{"compound": "CsCeCuTe4", "space_group": "P4/nmm", "method": "r2SCAN+rVV10", "volume of the unit cell [Å³]": 449.7, "number of formula units Z": 2}
{"compound": "Ta2MnFeIr2Al2", "space_group": "P-4m2", "method": "LDA", "unit cell volume [Å³]": 108.7, "number of atoms in the cell": 8}
{"compound": "CaFe2Nb2O9", "space_group": "Cmc2_1", "method": "PBE+U", "cell volume V (56 atoms) [Å³]": 736.4}
{"compound": "CuZr", "space_group": "Cm", "method": "PBEsol", "volume of the unit cell (16 atoms) [Å³]": 269.9}